Calculated properties

r2SCAN meta-GGA gives EuHfP2 (R-3m) a shortest Hf–P distance of 2.66 Å and a shortest Eu–P distance of 2.90 Å. MACE-MPA-0 (machine-learned potential) gives SrAlGaSe4 (Ama2) (remark: without LO-TO splitting) a highest optical phonon frequency at Γ of 365 1/cm.